compound & space group & case & theory & result \\
\hline
ReSi & P213 & - & DFT-r2SCAN & bulk modulus B 266 GPa \\
Ta3AuZn2 & P4/mmm, #123 & - & DFT-PBEsol & mean atomic volume 16 Å3/atom \\
D022-TiGa3 & - & (101) face, Ga termination above Ti & DFT-r2SCAN & workfunction 4.4 eV \\
As2SeS2 & P21/c, #14 & - & HSE06 + SOC & Seebeck coefficient S of the undoped material at 900 K -396 uV/K \\